Within r²SCAN, ZnCu2Pd (I-4m2) is found to have a hull distance of 49 meV/atom, an E_coh of 3.59 eV atom⁻¹, a D(EF) of 0.25 per eV per atom, an unrenormalised electronic heat capacity coefficient of 2.32 mJ/(mol K²) and a density ρ of 9.70 g cm⁻³.